When a Ta_{W}-O_{S} pair in 2H-tungsten disulfide [P63/mmc] is calculated with HSE06 hybrid DFT, the total spin moment for q = -1 is 0 μB.
We ran HSE06 hybrid DFT on Hf vacancy in HfZrO4 [Pc] (an ordered alloy) (remark: v_Hf can rearrange into a lower defect) and found that its total spin moment for q = -2 is 0 μB and its total spin moment for q = -4 is 0 μB.
We ran HSE06 hybrid DFT on an Y_{Hf}-Sc_{Hf} pair in ferroelectric orthorhombic hafnium oxide (remark: the host may rearrange around Sc_Hf–Y_Hf(0)) and found that its total spin moment for q = 0 is 0 μB.
We ran HSE06 hybrid DFT on Al on Si's site next to B on Si's site in HfSiO4 [I41/amd] (remark: Al_Si–B_Si can rearrange into a lower defect) and found that its total spin moment for q = 0 is 0 μB, its total spin moment for q = -1 is 1 μB and its total spin moment for q = -2 is 0 μB.
When an O_{i}-Si_{N} pair in β-silicon nitride is calculated with HSE06 hybrid DFT (remark: Si_N–O_i(+1) can rearrange into a lower defect; the host may rearrange around Si_N–O_i(+1); Si_N–O_i can rearrange into a lower defect), the total spin moment for q = +1 is 0 μB.
We ran HSE06 hybrid DFT on S_{C} in diamond (carbon) and found that its total spin moment for q = +2 is 0 μB, its total spin moment for q = +1 is 1 μB, its total spin moment for q = 0 is 0 μB and its total spin moment for q = -1 is 1 μB.
We ran HSE06 hybrid DFT on Ga on Zn's site next to Mg on Zn's site in wurtzite ZnO [P63mc] and found that its total spin moment for q = +1 is 0 μB.
When a V_{Ga}-Sn_{Ga} pair in zinc-blende gallium arsenide is calculated with HSE06 hybrid DFT (remark: Sn_Ga–v_Ga can rearrange into a lower defect), the total spin moment for q = 0 is 2 μB, the total spin moment for q = -1 is 1 μB and the total spin moment for q = -2 is 0 μB.
We ran HSE06 hybrid DFT on a V_{Zn}-Ag_{Zn} pair in cubic zinc sulfide (remark: the host may rearrange around Ag_Zn–v_Zn(0); Ag_Zn–v_Zn can rearrange into a lower defect) and found that its total spin moment for q = 0 is 1 μB.
When a Si_{In}-C_{O} pair in bixbyite indium oxide is calculated with HSE06 hybrid DFT (remark: C_O–Si_In(+3) has rearranged away from the named sites), the total spin moment for q = +3 is 0 μB.
When a Te_{Si}-N_{Si} pair in silicon-I is calculated with HSE06 hybrid DFT, the total spin moment for q = +1 is 0 μB.